Calculated properties

- wurtzite GaN (space group P63mc): PBE+D3(BJ) cell volume (Z = 2) 46.12 Å³
- Hf3S5Te (space group P3m1): r2SCAN+D3(BJ) (remark: doubtful) unit cell volume (9 atoms) 211.4 Å³, volume per atom 23.49 Å³
- Sr3SnHf2O9 (space group Cmmm): MACE-MPA-0+D3(BJ) (machine-learned potential) conventional cell volume (30 atoms) 414.4 Å³
- KLi2P (space group Pmmn): r²SCAN volume of the conventional unit cell 172.4 Å³, number of atoms in the cell 8
- body-centered cubic rubidium: PBEsol+D3(BJ) unit cell volume 158.4 Å³, number of atoms in the cell 2
- WAl4 (space group Cm): vdW-DF-cx cell volume 478.8 Å³, number of formula units Z 6, volume per atom 15.96 Å³
- MgZnTe2 (space group R3m): PET-OMat-S (machine-learned potential) volume of the conventional unit cell (hexagonal axes) 384.5 Å³, number of formula units Z 3
- Al2SeSCl2 (space group Pm): r2SCAN+D4 cell volume V 147.4 Å³, number of atoms in the cell 6